r2SCAN+rVV10 with HSE06 band edges predicts that a tellurium vacancy in GeAs2Te4 [R-3m] (6c position, (x, y, z) = (0, 0, 0.13), growth chemical potentials minimizing the defect's E_form) (remark: further charges may be stable) has a defect formation energy E^f for a mid-gap Fermi level of 1.41 eV.
r2SCAN+rVV10 with HSE06 band edges predicts that a palladium-on-germanium antisite in PdGeS3 [C2/m] (growth conditions most conducive to defect formation) has a defect formation energy E^f for a mid-gap Fermi level of 2.29 eV.
r2SCAN with HSE06 band edges gives interstitial gallium in BaGa4O7 [Pmn21] (growth conditions most conducive to defect formation) (remark: further charges may be stable) a defect formation energy E^f for a mid-gap Fermi level of 0.13 eV.
r2SCAN with HSE06 band edges predicts that a titanium-on-magnesium antisite in BaMg3TiN4 [Cm] (2a position (0.65, 0, 0.83), optimal growth conditions for forming this defect) has a defect formation energy E^f for a mid-gap Fermi level of -0.31 eV.
r2SCAN with HSE06 band edges predicts that interstitial indium in Bi2In4S9 [P-3c1] (growth conditions most conducive to defect formation) (remark: further charges may be stable) has a defect formation energy E^f for a mid-gap Fermi level of 0.45 eV.
r2SCAN with HSE06 band edges gives fluorine at the oxygen position in sodalite-type Ca4Al6O13 (2a position (0, 0, 0), optimal growth conditions for forming this defect) (remark: further charges may be stable) a defect formation energy E^f for a mid-gap Fermi level of -1.07 eV.
r2SCAN+rVV10 with HSE06 band edges gives aluminum at the silicon position in Cu2BeSiTe4 [I-42m] (growth conditions most conducive to defect formation) a defect formation energy E^f for a mid-gap Fermi level of -0.14 eV.
r2SCAN with HSE06 band edges gives aluminum at the germanium position in Li2SrGeS4 [I-42m] (growth conditions most conducive to defect formation) a defect formation energy E^f for a mid-gap Fermi level of 0.10 eV.
r2SCAN with HSE06 band edges gives a silver vacancy in Ag2O3 [Fdd2] (μi fixed by the host's decomposition phases) a defect formation energy E^f for a mid-gap Fermi level of 1.91 eV.
r2SCAN+rVV10 with HSE06 band edges gives iron at the gallium position in Bi3GaS6 [Cmc21] (growth conditions most conducive to defect formation) (remark: further charges may be stable) a defect formation energy E^f for a mid-gap Fermi level of 0.54 eV.
r2SCAN with HSE06 band edges gives a phosphorus-on-silicon antisite in SrSi7P10 [P1] (1a position (0.67, 0.38, 0.17), optimal growth conditions for forming this defect) (remark: further charges may be stable) a defect formation energy E^f for a mid-gap Fermi level of 0.57 eV.
r2SCAN+rVV10 with HSE06 band edges gives scandium at the magnesium position in YMgAlSe4 [Imma] (growth conditions most conducive to defect formation) (remark: Its formation energy is below zero at every Fermi level, so either the crystal takes up this defect in bulk, or a competing phase that would limit it isn't listed) a defect formation energy E^f for a mid-gap Fermi level of -0.99 eV.